DFT results

CuSnS₃ in R3̄, -2.25% uniaxial strain along [0001] / r2SCAN+D3(BJ) / DOS within ~0.2 eV of E_F 0.707 states/eV per atom
SrZrSb in I4/mmm, +3.6% biaxial strain in the (001) plane / PBEsol / DOS within ~0.2 eV of E_F 1.087 states/eV per atom / E_strain 21.18 meV atom⁻¹ / mean biaxial stress (tension positive) 3.092 GPa
Sc₃CuO in Cmcm, +1% uniaxial strain along [100] / WC / DOS within ~0.2 eV of E_F 0.882 states/eV per atom
MgSnCu₃Ag in R3m / HSE06 / DOS within ~0.2 eV of E_F 0.124 states/eV per atom